Simulation summary

W4Mo4Cr (Fmmm) | DFT-r2SCAN | real part ε_1 of the complex permittivity for 633 nm light 3.4 | imaginary part of the dielectric function at 633 nm 28
Tl2HgSnTe4 (I-42m) | r2SCAN+rVV10 | Sn 5s-band center vs. VBM (occupied states) -8.05 eV | n(Sn 5p) per atom summed over filled states 2.2 | n(Te 5s) per atom summed over filled states 1.8 | Te 5s-band center vs. VBM (occupied states) -10.92 eV | n(Te 5p) per atom summed over filled states 4.4 | Te 5p-band center vs. VBM (occupied states) -2.24 eV
Fm-3m PtIn2(110) on Cmcm CaSO4(100) | r2SCAN+rVV10 | shortest nearest-neighbour distance across the interface 2.74 angstrom | interface dipole potential 0.09 eV
ZnSnO3 (R3m), ultrathin sheet, 1 layer | optPBE-vdW | cleavage energy 0.45 J/m2
Pa2H2SeS (P-3m1) | DFT-r2SCAN | absorptive part ε_2 of the interband dielectric function averaged from 800 to 2500 nm 25
NaTaOCl4 (C2), -1.6% biaxial strain in the (100) plane | rVV10 (remark: doubtful) | unit-cell parameter a 12.42 angstrom
Cs2NaTaTe2Se2 (C2) | DFT-PBEsol | harmonic mean of the directional hole effective masses 0.855 m_0 | G_Hill 5.54 GPa | Hill Young's modulus E_H 14.61 GPa | max. Γ phonon freq. (computed cell) 276.4 1/cm | formation energy referenced to the I-42m phases of Cs2NaTaSe4 and Cs2NaTaTe4 -1.601 meV atom⁻¹ | ν_VRH 0.319
CsRb2LaCl6 (R3) | r2SCAN+rVV10 | distance to the convex hull 77 meV atom⁻¹ | cohesive energy per atom 3.95 eV atom⁻¹ | mass per unit volume 2.82 g/cc
Au2HgCl2Br2 (C2), on the lattice of Ag2HgCl2Br2 | DFT-PBEsol | frequency of the lowest Γ-point optical mode (negative values denote imaginary frequencies) -33.37 1/cm
C8H8N4S (P-1) | r2SCAN + SOC | SOC-corrected r2SCAN band gap 2.63 eV
wolframite-type InNbO4 | ensemble Monte Carlo (on r2SCAN's valleys corrected by HSE06) (remark: with couplings borrowed from higher states) | drop in electron drift velocity from its peak to its value at twice the peak field 8 % | peak electron drift velocity 0.63 10⁷ cm/s | applied field needed to bring electrons to 90% of their highest drift velocity 410 kV/cm | Monte Carlo electron mobility along the field 32 cm² V⁻¹ s⁻¹ | electron ⟨E⟩ at 300 kV/cm 0.065 eV | average electron velocity over the first 50 nm at 300 kV/cm 0.50 10⁷ cm/s
MgMoO4 (C2/c) | r2SCAN+rVV10 | elastic tensor component C11 228 GPa | elastic tensor component C12 34.9 GPa | elastic tensor component C13 84.6 GPa | elastic tensor component C22 43.7 GPa | elastic tensor component C23 19.0 GPa | elastic tensor component C33 223 GPa
ZrTiMoO6 (Pc) | r2SCAN+U and HSE06 | largest thickness-shear coupling k² 1.2 % | largest effective transverse piezoelectric coefficient of a clamped film 0.45 C/m2 | maximum energy harvesting figure of merit 0.48 GPa
MnF2 (Fm-3m) | r2SCAN+U | E_form -2.93 eV atom⁻¹ [experiment: MnF2 (P42/mnm): formation enthalpy -190 kcal/mol (298 K)]
RbI3 (Pnma), Te at the I position (Te(I)), site 4c at 0.13 0.25 0.54 | r2SCAN+rVV10 with HSE06 band edges (remark: further charges may be stable) | emission linewidth at 300 K for electron capture by the 0 charge state 0.41 eV
H4SnP2F2 (C2/m), -3% biaxial strain in the (001) plane | rVV10 | frequency of the lowest Γ-point optical mode (negative values denote imaginary frequencies) 36.65 1/cm